Simulation summary

[r²SCAN] Mg2SbN (space group P63/mmc): volume = 16.7 Å³ per atom
[HSE] MgZnO2 (space group R-3m): computed band gap = 4.47 eV; vs experiment: Mg0.5Zn0.5O (alloy): band gap 4.5 eV (film)
[r²SCAN] Ge₂RhY (103) surface (space group Immm), YGe₂ termination above 2 Ge: outer atoms move out from slab middle (Y) = -0.15 Å, outer atoms move out from slab middle (Ge) = -0.05 Å
[r2SCAN+rVV10] GeP2S6 (space group R3): bulk over shear modulus = 1.48, longitudinal sound speed = 4.34 km/s, transverse sound speed = 2.59 km/s, mean sound speed = 2.86 km/s, Debye temperature = 308 K, minimum lattice thermal conductivity = 0.69 W/(m K)